First-principles data

DFT-r2SCAN run on intermetallic BaTiPt (space group P4/nmm) finished: reflectance (450 nm) = 38 %, reflectance (550 nm) = 47 %, reflectance (633 nm) = 43 %, reflectance (650 nm) = 44 %
DFT-r2SCAN run on Ag3AmS3 (space group R-3) finished: states at the Fermi level = 0.45 per eV per atom
r2SCAN+rVV10 run on AlInAs2(100) [zincblende (110)]/AlInP2(100) [zincblende (110)] stack (remark: not checked against measurements) finished: valence offset (film less substrate) = 0.50 eV, conduction offset (film less substrate) = -0.17 eV
DFT-r2SCAN run on strontium tungsten nitride (Sr3W2N6) (space group I4/mmm) finished: density = 7.27 g/cm³
HSE06+D3 run on HfTe5 (space group Cm), sheet, 2 layers finished: cleavage energy = 0.24 J/m²
r2SCAN+DMFT at 600 K with a fixed double counting, paramagnetic run on copper nickel tin sulfide (Cu2NiSnS4) (space group Fmm2), double counting: fixed, bands: r2scan, kelvin: 600 finished: paramagnet's gap by DMFT = 0.0 eV, paramagnet's largest lasting local moment along one axis by DMFT = 0.64 μB, largest instantaneous local moment along one axis by DMFT = 1.09 μB; vs expt.: Cu2NiSnS4 (phase not stated): optical gap = 1.35 eV (direct, Cu-rich and Ni-poor film, Tauc plot)
PET-OMat-S (machine-learned potential) run on iron cobalt boride (FeCo3B4) (space group Pm), -2.25% strain along [010], no Poisson relaxation finished: energy relative to the unstrained cell = 5.724 meV/atom, uniaxial stress, positive in tension = -10.68 GPa
DFT-r2SCAN run on Mg3Ga3Sn (space group P63/m) finished: states at the Fermi level per eV per atom of its element (Ga 4s) = 0.11, states at the Fermi level per eV per atom of its element (Ga 4p) = 0.42, states at the Fermi level per eV per atom of its element (Sn 5s) = 0.049, states at the Fermi level per eV per atom of its element (Sn 5p) = 0.48
DFT-r2SCAN run on yttrium palladium silicide (Y2PdSi) (space group Amm2) finished: permittivity at 633 nm (ε1) = 1.4, permittivity at 633 nm (ε2) = 18
DFT-r2SCAN run on lacunar spinel V4GaS8 (space group F-43m), under biaxial strain of -1.5% in the (001) plane finished: density of states within about 0.4 eV of the Fermi level = 0.644 states/eV per atom, energy relative to the unstrained cell = 3.965 meV/atom, mean in-plane stress, positive in tension = -2.481 GPa
DFT-r2SCAN run on barium silver bismuth oxide (Ba3AgBiO6) (space group R-3c), calculated at 300 K finished: median free path (heat carriers) = 11 nm, median speed (heat carriers) = 1.9 km/s, median lifetime (heat carriers) = 5.4 ps
DFT-r2SCAN run on intermetallic Ca2RuZn6 (space group P-3m1) finished: states at the Fermi level = 0.38 per eV per atom